DFT results

Y$_2$Bi$_2$O$_7$ (Cm, no. 8) was studied in r2SCAN meta-GGA, where its electron mass (along b) equals 1.8 m_e, its electron mass (at 14° from [101]) equals 2.4 m_e and its electron mass (at 5° from [10−1]) equals 4.8 m_e. Na$_4$Sn$_2$Si$_3$O$_{12}$ (R$\bar{3}$c, no. 167) was studied in r2SCAN meta-GGA, where its electron mass (in the ab plane) equals 0.42 m_e and its electron mass (along c) equals 0.44 m_e.